DFT results

Crystal	Symmetry	Method	Remark	Result
SnAg2BeS4	I-4	DFT-r2SCAN	-	unit cell volume 339.3 Å³; number of atoms in the cell 16; volume per atom 21.21 Å³
Mn2C	I4/mcm	DFT-PBEsol	-	volume of the conventional unit cell (12 atoms) 99.45 Å³; volume per atom 8.287 Å³
SnMgGeO5	C2/c	DFT-PBEsol	-	unit cell volume (Z = 4) 382.2 Å³; volume per atom 11.94 Å³
W2Ge	P-3m1	DFT-PBEsol	-	unit-cell volume 47.25 Å³; number of atoms in the cell 3; volume per atom 15.75 Å³
ScSbO4	Cmmm	DFT-HSE06	-	volume of the conventional unit cell (12 atoms) 141.6 Å³
CsBrF2	Pnnm	PBEsol+D3	doubtful: it relaxed to a cell whose proportions differ from the given one's by over 8%	volume of the conventional unit cell (8 atoms) 213.0 Å³
GaAl2B2Sb5	R3m	r²SCAN0	-	unit cell volume (hexagonal axes, Z = 3) 726.5 Å³
Mg3Si2GeN6	P31m	DFT-PBEsol	-	cell volume V 134.6 Å³; number of formula units Z 1; volume per atom 11.22 Å³
CoV2S4	C2/m	DFT-r2SCAN	-	volume of the conventional unit cell (Z = 2) 226.7 Å³
Al4Mo2Y	I4/mmm	DFT-r2SCAN	-	conventional cell volume (14 atoms) 240.8 Å³; volume per atom 17.20 Å³
InCuAg2	Pmm2	MACE-MPA-0 (machine-learned potential)	doubtful: it relaxed to a cell whose proportions differ from the given one's by over 8%	volume of the conventional unit cell 70.51 Å³; number of formula units Z 1
CuPt-ordered In2SbAs	-	WC	-	unit cell volume (hexagonal axes) 383.6 Å³; number of formula units Z 3
Ag2MgBa2	P4/mbm	DFT-r2SCAN	-	unit-cell volume (10 atoms) 336.9 Å³
Ga2V	Fddd	MACE-MPA-0 (machine-learned potential)	-	volume of the unit cell (48 atoms) 817.1 Å³
HgPbS2	P-4m2	rVV10	-	unit cell volume 127.0 Å³; number of atoms in the cell 4
Ga2Ru4Sc3Hf3	I4/mmm	PET-OMat-S (machine-learned potential)	-	volume of the unit cell (Z = 2) 419.5 Å³
InY2N3	C2/c	PET-OMat-S (machine-learned potential)	-	unit cell volume 341.8 Å³; number of atoms in the cell 24
rock salt ZrN	Fm-3m	DFT-PBEsol	-	volume of the unit cell 94.46 Å³; number of formula units Z 4
Ti2SrBaO6	Pm	MACE-MPA-0 (machine-learned potential)	-	volume of the conventional unit cell 128.9 Å³; number of atoms in the cell 10
LiAgSe	F-43m	PET-OMAD-S (machine-learned potential)	-	unit cell volume (12 atoms) 231.4 Å³
Ga4P3As	R-3m	HSE12s	-	unit cell volume (hexagonal axes) 414.5 Å³; number of formula units Z 3
Ir4As4Se3S	R3	DFT-PBEsol	-	unit cell volume (hexagonal axes) 615.7 Å³; number of formula units Z 3
Zn3Pb3S4Te2	P3m1	AM05	-	unit cell volume 336.3 Å³; number of formula units Z 1
VCu3O6	Cmc21	r²SCAN+U	-	volume of the unit cell 501.6 Å³; number of formula units Z 4
ScGdCl6	C2	r²SCAN+rVV10	-	unit cell volume (Z = 2) 450.7 Å³; volume per atom 28.17 Å³
Ti4Sb4Te3Se	C2	DFT-PBEsol	-	unit cell volume 526.1 Å³; number of formula units Z 2; volume per atom 21.92 Å³
In5BAs2Sb4	P3m1	DFT-r2SCAN	-	unit cell volume (12 atoms) 367.8 Å³
TiMoS2Se2	P-6m2	rev-vdW-DF2	-	conventional cell volume 117.8 Å³; number of atoms in the cell 6; volume per atom 19.64 Å³
Rb2Fe2TiMo6O24	P-1	r²SCAN+U	-	cell volume V 572.6 Å³; number of atoms in the cell 35; volume per atom 16.36 Å³
AlInO3	R3c	SevenNet-l3i5+D3(BJ) (machine-learned potential)	-	volume of the unit cell (hexagonal axes, 30 atoms) 310.0 Å³; volume per atom 10.33 Å³
TaNbN	P3m1	DFT-PBEsol	-	volume of the conventional unit cell (3 atoms) 39.90 Å³
Pt9ZrHf2	P4/mmm	DFT-r2SCAN	-	cell volume V (Z = 1) 193.7 Å³; volume per atom 16.14 Å³